Simulation summary

formula & symmetry & case & method & remark & result & lab value \\
\hline
Cs$_3$F$_2$Br & P$\bar{3}$m1, No. 164 & with the lattice vectors of Cs$_3$F$_2$Cl & r2SCAN & - & lowest optical phonon at the zone centre (negative if imaginary) 46.54 cm⁻¹; mean electronic relative permittivity 2.491; long-wavelength refractive index (mean over directions) 1.578; birefringence (extraordinary less ordinary index) 0.017 & - \\
Cu2BeSiS4 & I-42m & - & r2SCAN & signs depend on the cell's orientation & piezoelectric strain coefficient (d14) -1.8 pC/N; piezoelectric strain coefficient (d36) 0.4 pC/N & - \\
Al$_2$CdSeS$_3$ & P1, No. 1 & at T = 300 K & r2SCAN & - & lattice thermal conductivity (a) 6.2 W/(m K); lattice thermal conductivity (b) 6.0 W/(m K); lattice thermal conductivity (c) 6.8 W/(m K) & - \\
P41212 Ti5Si4(001) on P-4m2 CdZnTe2(100) [zincblende (110)] & - & - & r²SCAN+rVV10 & - & shortest distance across 2.36 Å; interface dipole -0.92 eV & - \\
ScAgTlCl$_5$ & C2/c, No. 15 & - & r²SCAN+rVV10 & - & electrons per atom (filled shells, Cl 3p) 5.5; band centre from the valence band top (filled shells, Cl 3p) -2.36 eV & - \\
SnGeSe$_2$ & P2$_1$/m, No. 11 & - & r²SCAN+rVV10 & - & states at the Fermi level 0.002 per eV per atom & - \\
SrBi$_6$O$_{20}$P$_4$ & P$\bar{1}$, No. 2 & V$_{Bi}$ center, on the 2i (0.33, 0.13, 0.51) site & r²SCAN with HSE06 band edges & further charges may be stable & transition level above valence band (+2/+1) 0.57 eV; transition level below conduction band (+2/+1) 4.37 eV; transition level above valence band (+1/-3) 1.40 eV; transition level below conduction band (+1/-3) 3.53 eV & - \\
Heusler Co2MnGa & Fm-3m & -1% biaxial strain in the (111) plane & vdW-DF-cx & - & net moment 1.02 μB per atom & unstrained Co2MnGa (L21, Fm-3m): saturation moment per atom 1.01 μB (spontaneous magnetisation at 4.2 or 5 K) \\